First-principles data

| formula | symmetry | case | method | remark | result |
|---|---|---|---|---|---|
| CaMo$_{3}$(BO$_{3}$)$_{4}$ | C2, monoclinic | - | r2SCAN+U | - | vibrational free energy (50 K) 98 meV/atom; vibrational free energy (100 K) 97 meV/atom; vibrational free energy (200 K) 90 meV/atom; vibrational free energy (298 K) 77 meV/atom; vibrational free energy (600 K) 8 meV/atom; vibrational free energy (1000 K) -134 meV/atom |
| PdSbSe | P213 | - | r²SCAN | - | states at Fermi level with spin-orbit coupling 0.42 per eV per atom |
| calcium tin sulfide CaSnS$_{2}$ | P2$_{1}$/c, monoclinic | - | r2SCAN shifted to the HSE06 gap | - | refractive index at long wavelengths 3.05; electronic permittivity 9.33; refractive index at 589 nm 3.68; birefringence at long wavelengths 0.084; birefringence at 589 nm 0.357; onset of direct absorption at 1 per μm 1.48 eV |
| Rb2SrPuO4 | P2/m | - | r²SCAN | - | net moment 0.00 μB per atom |
| Ir-Pt-Ni-Al compound IrPtNi$_{2}$Al$_{4}$ | I4mm, tetragonal | [110] axis strained uniaxially by +1.5% | HSE12s+SOC | - | density of states within about 0.2 eV of the Fermi level 0.289 states/eV per atom |
| mercury zinc sulfide Hg$_{2}$ZnS$_{3}$ | Cmc2$_{1}$, orthorhombic | Ni$_{Zn}$ | r2SCAN with HSE06 band edges | further charges may be stable | zero phonon line (electron capture at charge +1) 0.87 eV; relaxation energy (electron capture at charge +1) 0.26 eV; mean phonon energy (electron capture at charge +1) 26 meV; lower bound on the Huang Rhys factor (electron capture at charge +1) 9.8; classical barrier to nonradiative capture (electron capture at charge +1) 0.36 eV; emission peak if radiative (electron capture at charge +1) 0.61 eV |
| LaNiO$_{2}$(O$_{2}$) | P$\bar{1}$, triclinic | (011) surface, terminated by half a plane of O over O, from the bulk band edges | r2SCAN+U | - | surface ionization energy 6.05 eV |
| Sr6CuRu2O12 | C2/m | - | r²SCAN | - | bulk over shear modulus 2.44; longitudinal sound speed 5.84 km/s; transverse sound speed 3.01 km/s; mean sound speed 3.37 km/s; Debye temperature 418 K; minimum lattice thermal conductivity 1.1 W/(m K) |
| ordered Zr$_{0.2}$Ti$_{0.8}$ | I4/m, tetragonal | - | r²SCAN | - | wavelength (dip in reflectance) 420 nm; reflectance (dip in reflectance) 51 % |
| CuAu3 | Pm-3m | - | PBEsol with spin–orbit coupling | - | plasma energy 6.4 eV; root mean square Fermi speed 0.88 ×10⁶ m/s; coupling weighted logarithmic mean phonon energy 8.8 meV; coupling weighted root mean square phonon energy 11 meV; lambda times mean square phonon energy 26 meV²; phonon energy below which half of lambda lies 10 meV |
| CuPdTeO$_{6}$ | C2/c, monoclinic | - | r2SCAN+U | - | mean spins with what they induce (Cu) 1 μB |
| Ti4NbC4 | I4/m | - | r²SCAN | - | quadrupole coupling size (Nb) 184 MHz; highest NQR line (Nb) 30.7 MHz; field gradient Vzz (C) -0.56 ×10²¹ V/m²; field gradient's asymmetry (C) 0.15 |
| Al-Sn-Bi compound Al$_{2}$SnBi$_{2}$ | I4/mmm, tetragonal | - | PET-OMAD-S (machine-learned potential) | - | volume 25.8 Å³ per atom |
| Hf-Zr-Cu-Ga compound HfZrCu$_{2}$Ga$_{2}$ | P$\bar{6}$m2, hexagonal | - | r²SCAN | - | bulk modulus 136 GPa |
| cesium strontium chloride CsSrCl$_{3}$ | Pnma, orthorhombic | - | r2SCAN+rVV10 | - | energy of formation -2.69 eV per atom |
| scandium vanadium chloride ScVCl$_{6}$ | C2/c, monoclinic | - | r2SCAN+U+rVV10 | - | energy above hull 8 meV/atom; density 2.63 g/cm³ |
| tantalum tungsten germanide Ta$_{2}$WGe$_{2}$ | P4/mbm, tetragonal | - | HSE | without LO-TO splitting | top optical phonon 292 cm⁻¹ |
| Hf-Ti-Al compound Hf$_{3}$Ti$_{2}$Al$_{3}$ | P6$_{3}$/mcm, hexagonal | - | r²SCAN | - | electrons per atom (filled shells, Hf 5d) 3.0; band centre from the Fermi level (filled shells, Hf 5d) -1.39 eV; electrons per atom (filled shells, Ti 3d) 2.8; band centre from the Fermi level (filled shells, Ti 3d) -1.10 eV; electrons per atom (filled shells, Al 3p) 2.5; band centre from the Fermi level (filled shells, Al 3p) -1.99 eV |
| Sn3GeO8 | Immm | - | r2SCAN with spin–orbit coupling | - | undoped conductivity over relaxation time (900 K) 8.7e-05 ×10¹⁸ per Ω m s |
| SrFeTi(PO$_{4}$)$_{3}$ | R3c, rhombohedral | - | r2SCAN+U | - | gap slope with pressure 44.1 meV/GPa; theoretical gap slope with log volume -5.38 eV; theoretical least direct gap slope with log volume -5.47 eV; log moment slope with log volume 0.02; hydrostatic bulk modulus 122 GPa |
| C$_{22}$H$_{34}$MnN$_{6}$O$_{12}$ | P$\bar{1}$, triclinic | - | r2SCAN+rVV10 | - | magnetisation 0.090 T |
| strontium copper arsenide Sr$_{2}$CuAs$_{2}$ | C2/m, monoclinic | - | r2SCAN+rVV10 | - | interband ε2 (3 eV) 11; interband ε2 (5 eV) 7.0 |
| LaOBr (001) (P4/nmm)/Cu$_{3}$NbSe$_{4}$ (100) (P$\bar{4}$3m) junction | - | - | r2SCAN+rVV10 | - | shortest distance across 2.47 Å |
| GaAlAsSb | Pmm2 | - | r²SCAN | - | theoretical band gap 0.88 eV |
| α-Al$_{2}$O$_{3}$ | R$\bar{3}$c, rhombohedral | - | r²SCAN | - | rms displacement at 298 K (Al, c) 0.054 Å; rms displacement at 298 K (Al, perpendicular to c) 0.053 Å; rms displacement at 298 K (O, c) 0.059 Å; rms displacement at 298 K (O, perpendicular to c) 0.056 Å |
| Ba$_{2}$CaMgZn$_{2}$Se$_{6}$ | C2/m, monoclinic | - | PET-OMat-S (machine-learned potential) | - | energy of formation -1.44 eV per atom |
| LiZn2GaO4 | I-42m | on the lattice of LiZn2AlO4 | evGW0@PBEsol | - | theoretical band gap 4.13 eV |
| LiNbTeO6 | R3 | - | r²SCAN | - | energy of formation -2.00 eV per atom |
| LuScMn$_{2}$Ru$_{2}$Si$_{2}$Ge$_{2}$ | P2, monoclinic | superlattice period 2 + 2 | GGA-PBEsol | - | volume 15.7 Å³ per atom |
| FeB-type YbAg | - | - | r²SCAN | - | states at the Fermi level 0.79 per eV per atom |
| scandium manganese aluminum silicide Sc$_{3}$MnAl$_{3}$Si$_{2}$ | P31m, trigonal | Sb$_{Si}$, 1 of 6 replaced | optB88-vdW | not the ground state | density of states within about 0.4 eV of the Fermi level 0.535 states/eV per atom; spin polarisation near the Fermi level -41.66 %; largest spin moment on one atom 1.514 μB |
| Eu-Hg compound EuHg | Pm$\bar{3}$m, cubic | (111) surface, terminated by half a plane of Hg over Eu | r²SCAN | - | moment within spheres of topmost atoms (Eu) 6.99 μB |